Formula	Symmetry	Functional	Remark	Result
SrVSe3	P21	DFT-r2SCAN	-	total magnetic moment per formula unit 1.0 μB
monoclinic Li₃Ni₃SiO₈	P2/m	PBE+U	another spin order may be lower	net magnetic moment 1.01 μB per formula unit
monoclinic VSnS₄	C2/m	PBE+D3(BJ)	another spin order may be lower	total spin moment per formula unit 0.71 μB
RbFeCl4	I-42m	r2SCAN+rVV10	-	magnetic moment 5.00 μB/formula unit
NbCo	R-3m	HISS	-	magnetic moment per formula unit 1.74 μB
monoclinic W₃SbSe₅	Pm	r2SCAN+rVV10	the magnetic order is undecided	net magnetic moment 0.15 μB per formula unit
monoclinic HgAuTeF	P2₁/m	DFT-r2SCAN	-	net moment per formula unit 0.00 μB
FePd3	I4/mmm	DFT-HSE06	-	magnetic moment 4.22 μB per formula unit
GaC5NH5I3	P-1	r2SCAN+rVV10	-	magnetic moment per formula unit 0.00 μB
monoclinic Na₂Li₂RhO₄	C2/m	optB88-vdW	-	total spin moment per formula unit 0.96 μB
orthorhombic SrHfNi₁₀	Pmmm	DFT-r2SCAN	-	total spin moment 3.94 μB per formula unit
triclinic In₃Sn₄P₃S₄	P1	DFT-r2SCAN	-	total spin moment per formula unit 0.00 μB